intermetallic ZrNiAl (space group P-62m) by r2SCAN meta-GGA → mean Bader charge (Zr) 1.49 e, mean Bader charge (Ni) -2.41 e, mean Bader charge (Al) 0.91 e
intermetallic RhZn<sub>7</sub> (space group Fm-3m) by r2SCAN meta-GGA → mean Bader charge (Rh) -0.70 e, mean Bader charge (Zn) 0.10 e
magnesium titanium tantalum nitride (Mg<sub>2</sub>TiTa<sub>2</sub>N<sub>6</sub>) (space group C2/m) by r2SCAN meta-GGA → mean Bader charge (Mg) 1.73 e, mean Bader charge (Ti) 2.08 e, mean Bader charge (Ta) 2.61 e, mean Bader charge (N) -1.79 e
neptunium ruthenium germanide (Np<sub>4</sub>Ru<sub>7</sub>Ge<sub>6</sub>) (space group Im-3m) by r2SCAN meta-GGA → mean Bader charge (Np) 1.43 e, mean Bader charge (Ru) -0.53 e, mean Bader charge (Ge) -0.33 e
intermetallic Co<sub>8</sub>Pt<sub>3</sub> (space group C2/m) by r2SCAN meta-GGA → mean Bader charge (Co) 0.32 e, mean Bader charge (Pt) -0.86 e
C<sub>20</sub>H<sub>10</sub>CoN<sub>12</sub> (space group P-1) by r2SCAN+rVV10 → mean Bader charge (Co) 1.46 e, mean Bader charge (C) 0.40 e, mean Bader charge (N) -0.94 e, mean Bader charge (H) 0.17 e
intermetallic Ag<sub>6</sub>Al<sub>5</sub> (space group P1) by r2SCAN meta-GGA → mean Bader charge (Ag) -0.64 e, mean Bader charge (Al) 0.77 e
FGe<sub>2</sub>NSr<sub>6</sub> (space group Fm-3m) by r2SCAN+rVV10 → mean Bader charge (Sr) 1.31 e, mean Bader charge (Ge) -2.47 e, mean Bader charge (N) -2.00 e, mean Bader charge (F) -0.92 e